DFT-HSE06 predicts that ZnAuSrBa (#160) has a volume of the conventional unit cell (hexagonal axes) of 458.7 Å³, a number of formula units Z of 3 and a volume per atom of 38.22 Å³.

DFT-r2SCAN gives Mo4AlN5 (#194) a volume of the conventional unit cell of 194.4 Å³, a number of formula units Z of 2 and a volume per atom of 9.720 Å³.